Computed values

We ran r²SCAN on gamma′-WCo₃ and found that its CIE 1976 lightness is 86, its color coordinate a* is 0.00, its yellowness (b*) is 1 and its metric chroma C*_ab is 1. We ran r²SCAN on TiIrAl (P6̄2m) and found that its CIE 1976 lightness is 80, its color coordinate a* is -3, its yellowness (b*) is 2 and its metric chroma C*_ab is 4. When La₄Ag₅Sb₇ (I4̄2m) is calculated with r2SCAN+rVV10, the CIE 1976 lightness is 72, the color coordinate a* is 2, the yellowness (b*) is -5 and the metric chroma C*_ab is 5. When Ag₂SnBi (Pbcm) is calculated with r2SCAN+rVV10, the CIE 1976 lightness is 91, the color coordinate a* is 0.00, the yellowness (b*) is 2 and the metric chroma C*_ab is 2.